DFT results

Task: estimate the HSE06 result for HfTi2O6 in P21/c.
Answer: formation energy -3.32 eV/atom

Task: estimate the HSE06 result for Zn2Ag2ZrSr in P-3m1, #164.
Answer: formation energy -0.17 eV/atom

Task: estimate the PET-OMAD-S (machine-learned potential) result for V5Ta4 in I4/mmm, #139.
Answer: formation energy 0.02 eV/atom

Task: estimate the LDA result for Magnéli phase W18O49.
Answer: formation energy -2.49 eV/atom
When it is measured, the formation enthalpy is -13800 kJ/mol, or -2.13 eV/atom (monoclinic).

Q: What does r2SCAN give for CaSbF5 in Pbcm, #57?
A: The formation energy is -3.23 eV/atom.

Task: estimate the r2SCAN result for Ir7Hf in Fm-3m, #225.
Answer: formation energy -0.43 eV/atom

Task: estimate the r2SCAN+U result for Mn2CaF6 in P4_2/mnm, #136.
Answer: formation energy -3.36 eV/atom

Q: What does PBEsol give for BaZn2Si in R-3m?
A: The formation energy is -0.17 eV/atom.